Calculated properties

Formula	Symmetry	Method	Result
Hf3N2O3	Cmcm, #63	PBEsol	unit-cell volume (Z = 4) 442.1 Å³
AgZn2BO4	I222, #23	MACE-MPA-0 (machine-learned potential)	unit-cell volume (16 atoms) 174.0 Å³; volume per atom 10.88 Å³
HfCuSn	F-43m, #216	PET-OMat-S (machine-learned potential)	unit-cell volume 237.7 Å³; number of formula units Z 4
Hf4MoN4	I4/m, #87	HSE06	unit-cell volume (18 atoms) 220.7 Å³
Cu2ZnSnO4	C2/m, #12	PBEsol	unit-cell volume 198.4 Å³; number of formula units Z 2
lithium indium sulfide	R3m, #160	PBE	unit-cell volume (hexagonal axes) 281.3 Å³; number of atoms in the cell 12
BaV3Rh5	C2/m, #12	r²SCAN	unit-cell volume (72 atoms) 1338 Å³; volume per atom 18.58 Å³
InAl3N3Sb	Pm	rMS-RPBEl	unit-cell volume 133.5 Å³; number of formula units Z 1
Sr4PdAu2	Cm, #8	r²SCAN	unit-cell volume 912.8 Å³; number of atoms in the cell 28; volume per atom 32.60 Å³
Ti2Pt2GeSn	R3m, #160	rev-vdW-DF2	unit-cell volume (hexagonal axes) 343.2 Å³; number of formula units Z 3; volume per atom 19.06 Å³
BiCuTeO6	P2/c, #13	r²SCAN	unit-cell volume (36 atoms) 499.7 Å³
In2PAs	P-4m2	PBE	unit-cell volume 112.0 Å³; number of formula units Z 1
In2Ga3P5	I-4m2, #119	PET-MAD-S 1.6+D3(BJ) (machine-learned potential)	unit-cell volume (20 atoms) 440.0 Å³
nickel monoboride	I41/amd, #141	PBEsol	unit-cell volume 125.8 Å³; number of formula units Z 8
cinnabar-type mercury oxide	-	r2SCAN+rVV10	unit-cell volume (Z = 3) 96.24 Å³; volume per atom 16.04 Å³
ScFeSb	Pnma, #62	r²SCAN	unit-cell volume 229.7 Å³; number of atoms in the cell 12